| crystal | symmetry | system | method | remark | result |
|---|---|---|---|---|---|
| Ti2AlC MAX phase | P63/mmc | +1.5% biaxial strain in the (10-10) plane | r²SCAN | - | volume 14.2 Å³/atom |
| Al3FeRu2 | P4/mmm | - | r²SCAN | - | average Fe Bader charge -0.85 e; average Ru Bader charge -2.40 e; average Al Bader charge 1.89 e |
| BaO6Sr2W | C2/m | - | HSE06 | - | theoretical VBM–CBM gap 4.24 eV |
| BiC2Sc4 | R-3m | - | r²SCAN | - | plasma frequency 3.37 eV; rms Fermi velocity ⟨v_F²⟩^(1/2) 5.27 ×10⁵ m/s; ρ0λ product 30.5 ×10⁻¹⁶ Ω m²; minimum plasma energy ħω_p 1.17 eV; maximum Drude plasma frequency 4.05 eV; resistivity × MFP along the best axis 22.7 ×10⁻¹⁶ Ω m² |
| Ac4NiGa3O12 | I4/mmm | - | r2SCAN+U shifted to the HSE06 gap | - | long-wavelength limit of the optical refractive index n∞ 2.20; ion-clamped dielectric constant 4.85; 589 nm refractive index 2.50; birefringence in the long-wavelength limit 0.134; birefringence at 589 nm 0.180; direct absorption edge (α = 1 μm⁻¹) 2.07 eV |
| LiInSn2Se6 | Cc | - | HSEsol | - | theoretical lowest direct bandgap 2.25 eV; theoretical band gap with SOC 2.17 eV; ρ 4.57 g/cm^3; decomposition energy ΔEd (compound minus competing phases) 44 meV atom⁻¹ |
| PtRh | Pm-3m | - | HSE06 | - | average DOS within approximately ±0.2 eV of the Fermi level 0.800 states/eV per atom; average electron speed at the Fermi level 7.444 10⁵ m/s |
| Pb2AlTaO6 | Fm-3m | -3% biaxial strain in the (001) plane, other dimensions held | OFR2 | - | strain energy per atom 33.49 meV atom⁻¹; mean in-plane normal stress in the tension-positive convention -15.88 GPa |
| L12 FeNi3 | - | isolated Cr solute atom | r²SCAN | it replaces Fe | E_sol at the solubility limit 0.02 eV; volume change 1.5 Å³ per solute atom; solute magnetic moment 2.8 μB |
| Co2Ti4Zn5 | P2/m | - | r²SCAN | - | plasma frequency 2.49 eV; rms Fermi velocity ⟨v_F²⟩^(1/2) 2.48 ×10⁵ m/s; ρ0λ product 21.3 ×10⁻¹⁶ Ω m²; minimum plasma energy ħω_p 1.95 eV; maximum Drude plasma frequency 3.08 eV; resistivity × MFP along the best axis 14.2 ×10⁻¹⁶ Ω m² |
| Cu2SnTe3 | P21/m | on the lattice of Cu2TiTe3 | r2SCAN+D3(BJ) | - | theoretical VBM–CBM gap 0.00 eV |
| MgAu2Sn | Pm | - | r²SCAN | - | 5d-projected local density of states at the Fermi level per eV per gold atom 0.068; 5s-projected local density of states at the Fermi level per eV per tin atom 0.070; 5p-projected local density of states at the Fermi level per eV per tin atom 0.48 |